First-principles data

antifluorite diiridium phosphide was studied in r2SCAN, where its DOS at E_F with SOC equals 0.30 per eV per atom and its cohesive energy per atom with spin-orbit coupling (SOC) equals 5.82 eV/atom.
Within PBEsol, NbRuZn2 (space group P4/mmm) is found to have a lowest zone-centre optic mode frequency (negative when imaginary) of 112.7 cm^-1.
Within r2SCAN, LuYO2(O2) (space group #8) (remark: signs depend on the cell's orientation) is found to have a r33 of -0.59 pm/V, a r11 of 0.26 pm/V, a r13 of -0.22 pm/V, a r53 of 0.21 pm/V, a r42 of 0.20 pm/V and a r21 of 0.10 pm/V.
Within r2SCAN, the Ag-In compound Ag4In (space group #87) (remark: metallic, and in good metals electrons carry most of the heat) is found to have a ratio of bulk to shear moduli (K/G) of 4.02, a longitudinal sound velocity of 3.54 km s⁻¹, a shear wave velocity of 1.53 km s⁻¹, an average acoustic velocity of 1.73 km s⁻¹, a Θ_D of 196 K and a minimum lattice thermal conductivity of 0.53 W m-1 K-1.
Within r²SCAN+rVV10 with HSE06 band edges, a missing antimony atom in barium titanium antimonide Ba4TiSb4 (space group #137) is found to have a photoluminescence linewidth at 300 K for recombination of a conduction-band electron with the defect in charge state +2 of 0.23 eV.
Within MACE-MPA-0 (machine-learned potential), magnesium hafnate (space group #99) (remark: doubtful: it relaxed to a cell whose proportions differ from the given one's by over 8%) is found to have a heat of formation of -3.04 eV/atom.
C4H14Br4N2Sn (space group #14) was studied in r²SCAN+rVV10, where its elastic stiffness C44 equals 7.1 GPa, its elastic stiffness C55 equals 3.5 GPa, its elastic stiffness C66 equals 3.4 GPa, its elastic stiffness C15 equals 1.4 GPa, its elastic stiffness C25 equals -0.3 GPa and its elastic stiffness C35 equals -1.9 GPa.
Within r2SCAN, MgH2Se2O8 (space group #14) (300 K) is found to have a phonon frequency below which 90% of the heat is carried for a grain size of 100 nm of 233 cm^-1.